Simulation summary

[PBE] yttrium gallium nitride YGaN2 (P-4m2), biaxially strained by -1% in the (001) plane: volume = 14.8 Å³ per atom
[HSE06] cesium cobalt oxide CsCoO2 (I-42d): net moment = 0.00 μB per atom